Simulation summary

orthorhombic perovskite SrZrO₃ (Pnma) | DFT-HSE06 | calculated smallest direct band-gap energy E_g,dir 5.36 eV | calculated density 5.46 g/cm^3 | energy relative to competing phases -35 meV/atom; vs observed: density 5.48 g/cm³
erbium molybdenum carbide ErMoC₂ (Pnma) | DFT-r2SCAN | Er 5d electron count per atom (filled states) 2.1 | Mo 4d electron count per atom (filled states) 4.8 | C 2p electron count per atom (filled states) 3.2 | band center ε_2p − E_F of occupied C states -3.45 eV
B₂O₃ (P2₁2₁2₁) | DFT-r2SCAN | formation energy relative to the convex hull 65 meV/atom | cohesion energy 6.66 eV atom⁻¹ | calculated density 3.23 g/cm^3; vs observed: B2O3 (amorphous, vitreous): density 1.8766 g/cm³ (273 K); B2O3 (phase not stated): cohesive energy 754.43 kcal/mol, or 6.5431 eV per atom (single crystal, atomization enthalpy at 298.15 K)
ordered Mg₀.₅Cd₀.₂₅Hg₀.₂₅S₀.₅Se₀.₅ (Pmm2), ε_biax = +1.5% in the (010) plane | DFT-PBEsol (remark: doubtful) | static dielectric constant ε_0 11
cadmium silver rhodium hydride CdAgRhH₆ (F-43m) | PBEsol+SOC (remark: doubtful: it includes the strain energy of another functional's geometry) | ΔE_f 0.0 eV atom⁻¹
barium lead fluoride Ba₃PbF₈ (I4/mmm) | derived from G0W0 from HSE06 | G0W0 correction to the HSE06 band gap 2.20 eV
Al₄GeO₈ (C2/m), T = 600 K | DFT-r2SCAN | force from third-order IFCs as % of that from second-order IFCs at classical thermal displacements 17 | Γ_4ph as a percentage of Γ_total for heat-carrying phonons 6 | percentage contribution of tunneling to thermal conductivity 8
Nb₅Pd intermetallic (Cmmm), ε_biax = +1% in the (010) plane | DFT-HSE06 | lowest optical phonon frequency at Γ (imaginary shown as negative) 100.6 cm-1
bct In(101)/hexagonal K₃Sb(10-10) interface, lattice match 2 | r2SCAN+rVV10 (remark: this method failed a lab check: work of separation) | ideal work of separation (W_sep) 0.799 J/m²
Sc6Ni2Pt (Immm) | DFT-r2SCAN | DOS at E_F with SOC 0.93 per eV per atom | cohesive energy with SOC 4.81 eV atom⁻¹
Ba3Si2As4 (C2/c), (11-1) surface, ending in Ba over As | r2SCAN+rVV10 | γ_surf 0.7 J/m²
yttrium aluminum nitride Y₃₂AlN₃₂ (P-43m), ISPIN = 1 | DFT-r2SCAN | calculated density 5.80 g/cm^3 | cohesion energy 6.31 eV atom⁻¹ | electronic density of states at the Fermi level N(E_F) 0.107 per eV per atom
ordered GaSb₀.₇₅As₀.₂₅ (P-43m), antimony-on-arsenic antisite defect, at the chemical potential limit most favorable to the defect | r2SCAN+rVV10 with HSE06 band edges (remark: Its formation energy is below zero at every Fermi level, so either the crystal takes up this defect in bulk, or a competing phase that would limit it isn't listed) | ΔH_f (E_F = E_VBM + E_g/2) -0.15 eV
BaSi₇N₁₀ (Pc), holes | HSE06 with spin–orbit coupling | Seebeck coefficient at 300 K and a carrier concentration of 1e+18 cm⁻³ 654 μV K⁻¹ | Seebeck coefficient at 300 K and a carrier concentration of 1e+19 cm⁻³ 457 μV K⁻¹ | Seebeck coefficient at 300 K and a carrier concentration of 1e+20 cm⁻³ 263 μV K⁻¹ | Seebeck coefficient at 300 K and a carrier concentration of 1e+21 cm⁻³ 93 μV K⁻¹
calcium platinum silicide Ca₂Pt₈Si (Amm2) | DFT-HSE06 | calculated E_g 0.0 eV
V2RuPt8 (C2/m) | DFT-r2SCAN | V 3d projected DOS at the Fermi level (states/eV per V atom) 1.29 | Ru 4d projected DOS at the Fermi level (states/eV per Ru atom) 1.64 | Pt 5d projected DOS at the Fermi level (states/eV per Pt atom) 0.57
MoTa2VC3 (R3m) | SevenNet-0 (machine-learned potential) | bulk modulus 182 GPa
hexagonal MoTe₂(0001)/tetragonal CuGaS₂(101) interface | r2SCAN+rVV10 | ideal work of separation (W_sep) 0.30 J/m² | minimum interfacial distance 2.62 Å | interfacial dipole -0.56 eV
tin molybdenum sulfide Sn₂Mo₁₅S₁₉ (P6₃/m) | DFT-r2SCAN | Sn 5s projected DOS at the Fermi level (states/eV per Sn atom) 0.028 | Sn 5p projected DOS at the Fermi level (states/eV per Sn atom) 0.21 | Mo 4d projected DOS at the Fermi level (states/eV per Mo atom) 0.67 | S 3p projected DOS at the Fermi level (states/eV per S atom) 0.22
BaAuBiS3 (P21/m) | DFT-r2SCAN | mean bond length between the Au site and its 6 nearest neighbours 2.861 Å
BaY₂Ge₃O₁₀ (P2₁/m) | DFT-r2SCAN | c_V(298 K) 0.435 J/g·K
AlPS2Se2 (C2) | DFT-PBEsol | lowest optical phonon frequency at Γ (imaginary shown as negative) 58.94 cm-1 | orientationally averaged electronic relative permittivity ε_r,∞ 6.274 | mean κ_lat (T = 300 K) 3.116 W m-1 K-1 | lattice thermal conductivity (κ_xx + κ_yy + κ_zz)/3 at 300 K with one isotope per element 3.168 W m-1 K-1 | n_∞ (orientational average) 2.505
hafnium tantalum silicide HfTa₁₁Si₂₄ (C2) | DFT-r2SCAN | calculated density 9.03 g/cm^3 | energy relative to competing phases 8 meV/atom | cohesion energy 6.18 eV atom⁻¹ | electronic density of states at the Fermi level N(E_F) 0.33 per eV per atom
Pt₂Sn₃ intermetallic (P6₃/mmc) | PBEsol with spin–orbit coupling | ρ(300 K) 18 micro-ohm cm